First-principles data

CaAu2O4 (I41/a), at 300 K / r2SCAN meta-GGA / κ_ph 11 W m⁻¹ K⁻¹ / isotopically pure κ_ph 11 W m⁻¹ K⁻¹ / phonon thermal conductivity for a grain size of 100 nm 6.2 W m⁻¹ K⁻¹ / lattice contribution to the thermal diffusivity 4.5 mm²/s / isochoric heat capacity Cv 2.49 MJ/(m³ K) / heat-capacity-weighted relative anharmonic linewidth (% of phonon frequency) 1.1
Cd2HgZnS4 (P1), neutral zinc vacancy, 32-atom cell, from the pure elements / PBEsol+D3 (remark: doubtful: it includes the strain energy of another functional's geometry) / formation energy E_f 4.2 eV
copper pyroarsenate (Cu2As2O7) (C2/c) / r2SCAN meta-GGA / mean atoms-in-molecules (AIM) charge on Cu 1.31 e / mean atoms-in-molecules (AIM) charge on As 2.85 e / mean atoms-in-molecules (AIM) charge on O -1.19 e
Cr2GeS4 (Fd-3m) / r2SCAN meta-GGA / mean Bader atomic volume of chromium 10.1 Å3 / mean Bader atomic volume of germanium 19.4 Å3 / mean Bader atomic volume of sulfur 24.1 Å3
triclinic samarium borate, nitrogen substituting for oxygen, site 2i at 0.38 0.83 0.8 / r2SCAN with HSE06 band edges (remark: 4f levels left out) / (+/0) thermodynamic transition level above the valence band edge 0.98 eV / (+/0) thermodynamic transition level below the conduction band edge 5.99 eV / (0/-) thermodynamic transition level above the valence band edge 2.41 eV / (0/-) thermodynamic transition level below the conduction band edge 4.56 eV
C4H5N3I2 (P-1) / r2SCAN+rVV10 / elastic constant C45 -0.4 GPa / elastic constant C46 0.0 GPa / elastic constant C56 0.1 GPa
rock-salt AgCl (Fm-3m), +1.6% uniaxial strain along [111] / r2SCAN meta-GGA / strain-induced change in total energy 0.282 meV/atom / uniaxial stress (+ tensile, − compressive) 0.270 GPa
Ge3Sb4O12 (I-43d), positive charge carriers (holes) / HSE06 with spin–orbit coupling / Seebeck coefficient (1e+18 cm⁻³ doping, 600 K) 735 uV/K / Seebeck coefficient (1e+19 cm⁻³ doping, 600 K) 536 uV/K / Seebeck coefficient (1e+20 cm⁻³ doping, 600 K) 338 uV/K / Seebeck coefficient (1e+21 cm⁻³ doping, 600 K) 138 uV/K
ScAu3Al2 (P63/mmc) / r2SCAN meta-GGA / ε_2 at 3 eV excluding the intraband (Drude) term 13 / ε_2 at 5 eV excluding the intraband (Drude) term 5.9
Cu2ZnSiTeS3 (Cm), (1 1 0) facet / r2SCAN+rVV10 (remark: from the mean of two faces 1.1 eV apart; a learned potential puts a cut that couldn't be used 0.06 J/m² lower) / surface electron affinity (semilocal DFT) 3.74 eV / surface semilocal ionization energy 4.93 eV
Y3Sb2S (Immm) / r2SCAN+rVV10 / ε_2 at 0.5 eV excluding the intraband (Drude) term 8.1 / ε_2 at 0.75 eV excluding the intraband (Drude) term 4.0 / ε_2 at 1 eV excluding the intraband (Drude) term 2.3 / ε_2 at 1.25 eV excluding the intraband (Drude) term 2.1 / ε_2 at 1.5 eV excluding the intraband (Drude) term 4.1 / ε_2 at 2 eV excluding the intraband (Drude) term 6.9
a-O60Sr20Ti20, indium substituting for titanium, mean over sites / HSE06 hybrid DFT (remark: this method missed its lab check; a learned potential made the glass; only 3 of 6 sites gave a value) / vertical (Franck–Condon) -2 → -1 transition level above the VBM 2.07 eV / energy separation from the vertical -2 → -1 level up to the conduction band edge 2.80 eV
BeHg4Te5 (I-4) / PET-OMat-S (machine-learned potential) / bulk modulus K 36 GPa
LaRuSn (P4/nmm) / HSE06 hybrid DFT / near-Fermi-level density of states (DOS, window half-width ≈ 0.2 eV) 0.816 states/eV per atom / modulus of rigidity (Hill average) 34.00 GPa / aggregate Young's modulus Y (VRH) 88.16 GPa / C11 148.8 GPa / C12 66.49 GPa / C13 35.14 GPa
BaAl2GeS6 (P1) / r2SCAN meta-GGA / electron mass 21° off the [111] direction 1.1 m_e / electron mass 8° off the [1−1−1] direction 2.2 m_e / electron mass 9° off the [01−1] direction 2.8 m_e
GdLuCu2O2S2 (P4mm) / r2SCAN meta-GGA / T_N 3.9 K / magnetic transition temperature (MFA) 9.3 K / Θ_CW -9.0 K / spin wave (SW) bandwidth W_SW 0.69 meV / fastest spin-wave speed 0.28 km/s